Computed values

Compound; Space group; System; Method; Remark; DOS(E_F) [states/eV per atom]
NbSiC2; P63mc; at 8 GPa; rVV10; -; 0.457
ReW₂; -; (001)-oriented film, about 13 Å thick ({110} on the underlying cubic axes), with Mo for the outermost W; WC; -; 0.947
(110) Al₂CuRu surface; P4/mmm; 6.4 Å film; DFT (PBE); doubtful; 0.399
AlTiBi₂O₆; P4/mmm; at 3 GPa; DFT (PBE); -; 0.305
HfTiGe2; P21/m; (010) surface, 11.4 Å film; LDA (VWN); -; 0.544
TaSe₂; P6₃/mmc; ultrathin sheet, 3 layers; DFT-LDA; -; 0.900
MoTaS₂Se₂; P3m1; -; DFT-LDA; -; 0.502
C15 TaV2; Fd-3m; -; revTPSS; -; 1.893
ThCr2Si2-type Pd₂BaAs₂; -; on the lattice of BaCu2As2; DFT (PBE); -; 0.729